Calculated properties

Calculations on Hf6NO (space group #163) with mBEEF (remark: doubtful: it includes the strain energy of another functional's geometry) yield an enthalpy of formation of -1.21 eV per atom. Calculations on CoBiS (space group #31) with PET-OMat-S (machine-learned potential) yield an enthalpy of formation of -0.18 eV per atom. With DFT (r2SCAN), we obtain for SrPd6Al4 (space group P-6m2) an enthalpy of formation of -0.83 eV per atom. With DFT (r2SCAN), we obtain for BaSr2CaAu (space group P4/mmm) an enthalpy of formation of -0.35 eV per atom. With hybrid DFT (HSE06), we obtain for Ga2Al4O9 (space group #12) an enthalpy of formation of -2.75 eV per atom. With DFT (r2SCAN), we obtain for LiSr2Ac3Al2Ta2O15 (space group #167) an enthalpy of formation of -3.40 eV per atom. Calculations on MgLuNO (space group #123) with DFT-LDA (remark: doubtful: it includes the strain energy of another functional's geometry) yield an enthalpy of formation of -2.45 eV per atom. Calculations on Sb2SiSe5 (space group #2) with HSE06+D3 yield an enthalpy of formation of -0.31 eV per atom.